Calculated properties

1. Ba4SrMg (space group P4/mmm): r2SCAN computed bandgap 0.0 eV
2. potassium chromium sulfide (K$_{3}$CrS$_{3}$) (space group C2/m): r2SCAN+rVV10 energy offset ΔE to the next same-spin valence band 0.05 eV
3. (0001)-oriented intermetallic Ni$_{2}$Ga$_{3}$ surface (space group P$\bar{3}$m1), Ga termination above Ni: r2SCAN outward relaxation of surface Ga atoms relative to the slab center -0.03 Å
4. Al11O15N (space group P1): r2SCAN C$_{44}$ 177 GPa, C$_{55}$ 165 GPa, C$_{66}$ 85.0 GPa, C$_{14}$ -0.6 GPa, C$_{15}$ 20.9 GPa, C$_{16}$ 1.0 GPa
5. tantalum niobium oxide (TaNbO$_{5}$) (space group Cm), sheared by +4.5% between the [001] and [010] axes: HSE06+BSE lowest direct exciton binding energy 0.690 eV, lowest bright exciton energy 3.798 eV, n(589 nm) with excitonic effects 2.132
6. AgNiP (space group F-43m), on the lattice of CuNiP: PBEsol electronic density of states near the Fermi level (within about 0.2 eV) 0.508 states/eV per atom, mean carrier speed at the Fermi energy 7.248 10⁵ m/s, largest single-site spin moment (m$_{max}$) 0.000 μB, intraband plasma frequency ω$_{p}$ (isotropic average) 7.712 eV, direction-averaged ρλ 6.219 10⁻¹⁶ Ω m²
7. CaNiGe$_{2}$Si (space group I4mm): r2SCAN average interband dielectric loss factor ε″ over the 800–2500 nm band 33
8. intermetallic La$_{2}$RhIr$_{3}$Sn$_{4}$ (space group P$\bar{4}$m2): r2SCAN K$_{0}$ 133 GPa
9. yttrium scandium indium nitride (YSc$_{2}$InN$_{4}$) (space group P4/mmm): r2SCAN average volume per atom 13 Å3/atom
10. YbHCl (space group P4/nmm): r2SCAN + spin-orbit coupling spin splitting of the valence band 0.00 meV, valence-band spin-splitting constant 0.00 eV Å, energy separation of the spin-split conduction bands 0.00 meV, conduction band spin splitting parameter α$_{c}$ 0.00 eV Å
11. Hf5TaAg2 (space group P-4m2): PBEsol electronic density of states near the Fermi level (within about 0.2 eV) 0.921 states/eV per atom
12. tetragonal thallium indium diselenide (211) on an orthorhombic BaB$_{2}$Se$_{6}$ (001) substrate: r2SCAN+rVV10 work per unit area to separate the interface into two free surfaces 0.338 J m-2, closest atomic contact across the interface 2.85 Å, potential step due to the interface dipole -0.0149 eV
13. intermetallic MgTiRhZn (space group P4mm): r2SCAN Ti NQCC (absolute value) 9.43 MHz, Ti NQR frequency ν$_{NQR}$ (highest line) 2.02 MHz, V$_{zz}$ at the Rh nucleus -7.38 ×10²¹ V/m², Rh-site field-gradient asymmetry parameter 0.00, V$_{zz}$ at the Zn nucleus 1.68 ×10²¹ V/m², Zn-site field-gradient asymmetry parameter 0.00
14. AgSc5S8 (space group F-43m): r2SCAN maximum Pockels coefficient r$_{max}$ 0.74 pm/V, maximum n³r 12.6 pm/V, max. EO figure of merit n³r/ε$_{r}$ (ε$_{r}$ parallel to the field) 0.91 pm/V, index of refraction 2.573
15. cadmium mercury zinc sulfide (CdHgZn$_{2}$S$_{4}$) (space group P3m1): Stillinger-Weber (force field) elastic stiffness c44 27.42 GPa, ν$_{H}$ 0.323, longitudinal acoustic velocity (polycrystalline average) 4.879 km s⁻¹, transverse sound velocity v$_{t}$ of the polycrystalline aggregate 2.492 km s⁻¹, Debye temperature from elastic wave velocities 295.6 K
16. Mg5Au4Zn4 (space group I4/m): r2SCAN density of states at the Fermi level with spin-orbit coupling 0.26 per eV per atom
17. Tl2GeS3 (space group P-1): r2SCAN+rVV10 mean Tl on-site force constant 26 N/m, mean Ge on-site force constant 260 N/m, mean S on-site force constant 114 N/m
18. layered perovskite BaLa$_{2}$In$_{2}$O$_{7}$: r2SCAN conduction-band Fröhlich electron–phonon coupling constant 1.92, polaronic binding energy of a conduction electron 112 meV, electron effective mass including polaronic renormalisation 0.61 m_0, mean polar LO phonon energy 57 meV
19. intermetallic CaScPt$_{2}$Ga$_{2}$ (space group P$\bar{3}$m1), Hf$_{Sc}$, 1 out of 6: HSE06 ΔE$_{sub}$ 0.3 eV
20. LiCa2C3H (space group P4/mbm), holes: HSE06 + spin-orbit coupling maximum power factor divided by relaxation time at 600 K with a Seebeck coefficient magnitude of at least 100 μV/K 9.6 ×10¹⁰ W/(m K² s), maximum power factor divided by relaxation time at 900 K with a Seebeck coefficient magnitude of at least 100 μV/K 27 ×10¹⁰ W/(m K² s)
21. NbP$_{0.267}$As$_{0.733}$ (space group I4$_{1}$md), disordered solid solution: r2SCAN ΔE$_{f}$ -0.9 eV per atom
22. Fe(SeO$_{4}$)Cl (space group P4/nmm): r2SCAN+U Cl NQCC (absolute value) 35.3 MHz, Cl NQR frequency ν$_{NQR}$ (highest line) 17.7 MHz, V$_{zz}$ at the O nucleus 18.0 ×10²¹ V/m², O-site field-gradient asymmetry parameter 0.18, O NQCC (absolute value) 11.1 MHz, O NQR frequency ν$_{NQR}$ (highest line) 3.32 MHz
23. rhodium copper silicide (RhCuSi) (space group P4/nmm): r2SCAN real part of the dielectric constant at a wavelength of 633 nm 12, Im(ε) at 633 nm 23
24. B$_{2}$S$_{2}$O$_{9}$ (space group C2), T = 300 K: r2SCAN+rVV10 κ$_{ph}$ 12 W m-1 K-1, lattice thermal conductivity κ$_{l}$ in the absence of isotopic disorder 12 W m-1 K-1, lattice thermal conductivity including grain-boundary scattering (100 nm grains) 9.1 W m-1 K-1, phonon thermal diffusivity D$_{ph}$ 5.7 mm²/s, constant-volume heat capacity 2.12 MJ/(m³ K), heat-capacity-weighted mean anharmonic linewidth relative to frequency (%) 0.87
25. sodium rhodium phosphide (Na$_{2}$RhP$_{2}$) (space group P4/mbm): r2SCAN average volume per atom 17 Å3/atom
26. C$_{23}$H$_{32}$N$_{4}$ (space group P1): r2SCAN+rVV10 shifted to the HSE06 gap refractive index at 589 nm in a direction 26° from the a axis 1.75, principal refractive index at 589 nm (30° from b) 1.78, refractive index at 589 nm at 41° to the c axis 1.93
27. titanium chromium silicide (TiCrSi) (space group Pnma): r2SCAN largest sphere-integrated spin magnetic moment 2.14 μB
28. C49 zirconium disilicide (010) on an orthorhombic indium monosulfide (100) substrate: r2SCAN+rVV10 (remark: this method failed a lab check: work of separation) work per unit area to separate the interface into two free surfaces 0.972 J m-2
29. (100)-oriented full-Heusler Co$_{2}$CrAl surface, 2 Co termination above CrAl and, on the other side, CrAl termination above 2 Co: r2SCAN avg. surface energy γ$_{s}$ 2.77 J m-2, tensile surface stress averaged over both faces and all in-plane directions 2.1 N/m
30. monolayer GeS on VN(100): r2SCAN+rVV10 rigid work of separation 0.883 J m-2, monolayer–substrate separation 2.607 Å, contact work function 3.771 eV, VL shift on addition of the two-dimensional layer -0.066 eV
31. ScFe2CoC (space group P4/mmm): HSE06 computed bandgap 0.0 eV
32. intermetallic CaHfNi$_{10}$ (space group Pmmm): r2SCAN resistivity × MFP, worst axis 15.4 ×10⁻¹⁶ Ω m², current spin polarisation P 8 %